First-principles data

Compound  Symmetry  Case  Theory  Remark  Result
monoclinic C2H12F6N6Ti  C2/m  +2.4% equibiaxial strain in (001)  G0W0+BSE  doubtful: the cells may be in different spin or electronic states, so their differences needn't come from the stated change  Eb^exc of the direct-exciton ground state 1.759 eV
orthorhombic Ca4TeSF4  Cmmm  uniaxially strained by +2.4% along [010]  HSE06+BSE  -  Eb^exc of the direct-exciton ground state 0.718 eV; reflectivity at 589 nm 15.53 %; refractive index at 589 nm 2.301